Within r2SCAN, Au2Al3Si5 (Cmm2) is found to have a total magnetic moment per formula unit of 0.00 μB.

Within r2SCAN, RbMn2Sb2 (I4/mmm) is found to have a magnetic moment per formula unit of 0.00 μB.

tetragonal HgIn2HfS6 (I41/amd, #141) was studied in r2SCAN+rVV10, where its net magnetic moment per f.u. equals 0.00 Bohr magnetons.

tetragonal Mo4Fe (I4/m, #87) was studied in PBEsol (remark: another spin order may be lower), where its net magnetic moment equals 2.35 μB per formula unit.

Within r2SCAN, Ta2WCo2Au2 (I4/mmm) is found to have a magnetic moment of 0.00 μB per formula unit.

double perovskite Sr2CaReO6 was studied in r2SCAN, where its total spin moment per formula unit equals 1.0 μB.

Within r2SCAN+rVV10, tetragonal sodium tetrachlorozincate (Na2ZnCl4) (I-42m, #121) is found to have a net magnetic moment of 0.00 μB per formula unit.

tetragonal CrNiIr2 (I4/mmm, #139) was studied in r2SCAN, where its total magnetic moment per formula unit equals 0.5 μB.

YS2 (P21/c) was studied in HSE06, where its total spin moment equals 0.00 μB per formula unit.

tetragonal TaMn2Al5 (I4/mmm, #139) was studied in r2SCAN, where its net magnetic moment equals 5.0 μB per formula unit.

BaSrFe2O6 (Fm-3m) was studied in WC (remark: another spin order may be lower), where its magnetic moment equals 6.86 μB per formula unit.

Within r2SCAN, tetragonal Mn2GeO6 (P-421m, #113) is found to have a total spin moment per formula unit of 0.00 μB.